First-principles data

Compound & Space group & System & Functional & Result \\
\hline
ScWN$_3$ & P2$_1$/m & 600 K & r2SCAN & lattice thermal conductivity 5.8 W/(m K); isotopically pure lattice thermal conductivity 5.8 W/(m K); lattice thermal conductivity in 100 nm grains 4.4 W/(m K); lattice thermal diffusivity 2.1 mm²/s; isochoric heat capacity 2.76 MJ/(m³ K); heat capacity weighted anharmonic linewidth percent of frequency 3.6 \\
SrCa$_2$WO$_6$ & R3 & 600 K & r2SCAN & lattice thermal conductivity (a) 2.1 W/(m K); lattice thermal conductivity (b) 2.1 W/(m K); lattice thermal conductivity (c) 1.9 W/(m K) \\
Sr$_2$CaMgSe$_4$ & P2/m & 600 K & r2SCAN+rVV10 & lattice thermal conductivity 1.5 W/(m K); isotopically pure lattice thermal conductivity 1.5 W/(m K); lattice thermal conductivity in 100 nm grains 1.2 W/(m K); lattice thermal diffusivity 0.97 mm²/s; isochoric heat capacity 1.54 MJ/(m³ K); heat capacity weighted anharmonic linewidth percent of frequency 7.7 \\
α-Sr3(PO4)2 & R-3m & at 300 K & r2SCAN & lattice thermal conductivity 1.8 W/(m K); isotopically pure lattice thermal conductivity 1.8 W/(m K); isochoric heat capacity 2.29 MJ/(m³ K) \\
orthorhombic La$_2$TiO$_5$ & - & 300 K & r2SCAN & lattice thermal conductivity (a) 2.0 W/(m K); lattice thermal conductivity (b) 4.3 W/(m K); lattice thermal conductivity (c) 2.0 W/(m K) \\
YScO3 & R-3 & at 600 K & r2SCAN & lattice thermal conductivity 4.7 W/(m K); isotopically pure lattice thermal conductivity 4.7 W/(m K); lattice thermal conductivity in 100 nm grains 3.4 W/(m K); lattice thermal diffusivity 1.6 mm²/s; isochoric heat capacity 2.98 MJ/(m³ K); heat capacity weighted anharmonic linewidth percent of frequency 3.8 \\
AgInCr$_4$S$_8$ & F$\bar{4}$3m & 600 K & r2SCAN & lattice thermal conductivity 4.1 W/(m K); isotopically pure lattice thermal conductivity 4.1 W/(m K); lattice thermal conductivity in 100 nm grains 2.4 W/(m K); lattice thermal diffusivity 1.9 mm²/s; isochoric heat capacity 2.09 MJ/(m³ K); heat capacity weighted anharmonic linewidth percent of frequency 1.7 \\
Na$_5$Tb$_4$Si$_4$O$_{16}$F & I$\bar{4}$ & 300 K & r2SCAN & lattice thermal conductivity (a) 1.5 W/(m K); lattice thermal conductivity (b) 1.5 W/(m K); lattice thermal conductivity (c) 2.1 W/(m K) \\
CaTi$_4$(AsO$_4$)$_6$ & R$\bar{3}$ & 300 K & r2SCAN & lattice thermal conductivity (a) 1.6 W/(m K); lattice thermal conductivity (b) 1.6 W/(m K); lattice thermal conductivity (c) 1.8 W/(m K) \\
RbDy(SO4)2 & Pnna & at 600 K & r2SCAN & lattice thermal conductivity (a) 1.2 W/(m K); lattice thermal conductivity (b) 0.48 W/(m K); lattice thermal conductivity (c) 1.5 W/(m K) \\
TlAlF$_4$ & C2/c & 300 K & r2SCAN & lattice thermal conductivity 2.4 W/(m K); isotopically pure lattice thermal conductivity 2.4 W/(m K); lattice thermal conductivity in 100 nm grains 2.4 W/(m K); lattice thermal diffusivity 0.98 mm²/s; isochoric heat capacity 2.49 MJ/(m³ K); heat capacity weighted anharmonic linewidth percent of frequency 7.6 \\
La2TeS2 & P-3m1 & at 300 K & r2SCAN+rVV10 & lattice thermal conductivity 4.9 W/(m K); isotopically pure lattice thermal conductivity 5.0 W/(m K); lattice thermal conductivity in 100 nm grains 3.2 W/(m K); lattice thermal diffusivity 3.8 mm²/s; isochoric heat capacity 1.30 MJ/(m³ K); heat capacity weighted anharmonic linewidth percent of frequency 1.3 \\
CaMn2O4 & Pbcm & at 600 K & r2SCAN+U & lattice thermal conductivity 3.2 W/(m K); isotopically pure lattice thermal conductivity 3.2 W/(m K); lattice thermal conductivity in 100 nm grains 2.8 W/(m K); lattice thermal diffusivity 0.91 mm²/s; isochoric heat capacity 3.53 MJ/(m³ K); heat capacity weighted anharmonic linewidth percent of frequency 4.4 \\
BaLaSi4N7 & P63mc & at 300 K & r2SCAN & lattice thermal conductivity 3.5 W/(m K); isotopically pure lattice thermal conductivity 3.6 W/(m K); lattice thermal conductivity in 100 nm grains 2.5 W/(m K); lattice thermal diffusivity 1.7 mm²/s; isochoric heat capacity 2.10 MJ/(m³ K); heat capacity weighted anharmonic linewidth percent of frequency 2.1 \\
KV(HPO$_3$)$_2$ & Cmc2$_1$ & 300 K & r2SCAN+U & lattice thermal conductivity 1.8 W/(m K); isotopically pure lattice thermal conductivity 1.8 W/(m K); lattice thermal conductivity in 100 nm grains 1.7 W/(m K); lattice thermal diffusivity 0.89 mm²/s; isochoric heat capacity 2.00 MJ/(m³ K) \\
ordered In$_{0.75}$Ga$_{0.25}$P & P$\bar{4}$3m & 300 K & r2SCAN & lattice thermal conductivity 50 W/(m K); isotopically pure lattice thermal conductivity 50 W/(m K); lattice thermal conductivity in 100 nm grains 12 W/(m K); lattice thermal diffusivity 32 mm²/s; isochoric heat capacity 1.53 MJ/(m³ K); heat capacity weighted anharmonic linewidth percent of frequency 0.27 \\